First-principles data

YScSeS (01-12) (R3m, rhombohedral) was studied in RPBE, where its E_ads(N) from RPBE equals -1.07 eV.
LaMg4Zn (10-10) (P-6m2, hexagonal) was studied in RPBE, where its E_ads(N) from RPBE equals -2.02 eV.